Calculated properties

Formula, Symmetry, System, Theory, Remark, Result
pyroxene-type GaBiO3, -, [001] axis strained uniaxially by -2.4%, r2SCAN+D4, -, "energy relative to the unstrained cell 1.816 meV/atom; uniaxial stress, positive in tension -1.753 GPa"
Pd2CaAsP3, Imm2, +1.2% (001) biaxial strain, PBEsol, -, "energy relative to the unstrained cell 3.408 meV/atom; mean in-plane stress, positive in tension 2.279 GPa"
kesterite-type SnZnCu2S4, -, [110] axis strained uniaxially by -2.4%, vdW-DF2, -, "energy relative to the unstrained cell 2.840 meV/atom; uniaxial stress, positive in tension -1.650 GPa"
Ca2Ir3As4, P4mm, +1.5% uniaxial strain along [001], PBEsol, -, "energy relative to the unstrained cell 1.360 meV/atom; uniaxial stress, positive in tension 1.502 GPa"
CoFe5MnGe, P2/m, +3% (100) biaxial strain, r2SCAN, doubtful, energy relative to the unstrained cell 22.67 meV/atom
NpO2F2, R-3m, [11-20] axis strained uniaxially by +2%, MACE-MPA-0+D3(BJ) (machine-learned potential), -, "energy relative to the unstrained cell 1.171 meV/atom; uniaxial stress, positive in tension 1.428 GPa"
HfCdN2, R-3m, +1.6% (0001) biaxial strain, PBEsol, -, "energy relative to the unstrained cell 8.368 meV/atom; mean in-plane stress, positive in tension 6.583 GPa"
AlSiP, P3m1, -4.5% biaxial strain in the (0001) plane, PBEsol, -, "energy relative to the unstrained cell 53.93 meV/atom; mean in-plane stress, positive in tension -9.859 GPa"
SnIn2AgAu2, P-4m2, -1.5% (001) biaxial strain, rMS-RPBEl, doubtful, energy relative to the unstrained cell 1.494 meV/atom